| Compound | Symmetry | Case | Functional | Scalar surface stress ½ Tr f (positive if tensile) [N/m] |
|---|---|---|---|---|
| (001)-oriented β-lithium metatitanate surface | C2/c | outermost layer half a plane of Li, subsurface 3 O | r2SCAN meta-GGA | -1.4 |
| TaMo2B2 | P4/mbm | (100) surface, ending in Mo over B | r2SCAN meta-GGA | 3.1 |